Task: estimate the DFT (r2SCAN) result for YAgSe2 (P-421m).
Answer: energy above hull 0.0 meV/atom, cohesive energy 4.45 eV/atom and density 5.98 g/cm³
In experiments on YAgSe2 (orthorhombic, AgErSe2 type, P212121), the density is 5.79 g/cm³ (X-ray density).

Q: What does DFT (r2SCAN) give for Cu2Au4Zn3 (C2/m)?
A: The volume is 15 Å³/atom.

Q: What does DFT (r2SCAN) give for Ca2Au4ZnGe3 (P-4m2)?
A: The interband ε2 (3 eV) is 11 and the interband ε2 (5 eV) is 7.1.

Q: What does DFT (r2SCAN) give for L12 NbZn3 (Pm-3m)?
A: The interband ε2 (3 eV) is 15 and the interband ε2 (5 eV) is 14.

Task: estimate the DFT (r2SCAN) result for a (111) slab of Be7SiN6 (C222) (remark: may be polar).
Answer: surface energy 1.9 J/m2

Task: estimate the r2SCAN+rVV10 result for C9H11FN2O3 (P-1).
Answer: energy above hull 223 meV/atom, cohesive energy 4.79 eV/atom and density 1.60 g/cm³

Q: What does DFT (r2SCAN) give for Co8Si (I4/mmm)?
A: The formation energy is -0.1 eV/atom.

Q: What does HSEsol give for CaZn3SeTe3 (R3m)?
A: The computed band gap is 2.1 eV.